{"compound": "SnSiO₄", "space_group": "C2", "method": "MACE-MPA-0 (machine-learned potential)", "unit cell volume [Å³]": 445.4, "number of formula units Z": 4}
{"compound": "TiMo₂Se₆", "space_group": "P3m1", "method": "rVV10", "unit cell volume [Å³]": 194.9, "number of atoms in the cell": 9, "volume per atom [Å³]": 21.65}
{"compound": "hexagonal lanthanum oxysulphide", "method": "r2SCAN meta-GGA", "unit cell volume [Å³]": 99.20, "number of formula units Z": 1}
{"compound": "Cs₇B₁₂H₁₂", "space_group": "Pm-3", "method": "r2SCAN meta-GGA", "unit cell volume [Å³]": 816.9, "number of atoms in the cell": 31, "volume per atom [Å³]": 26.35}